Simulation summary

With r2SCAN+rVV10, we obtain for La5ScSe6 [C2/m, monoclinic] an interband ε2 (3 eV) of 1.8 and an interband ε2 (5 eV) of 7.0.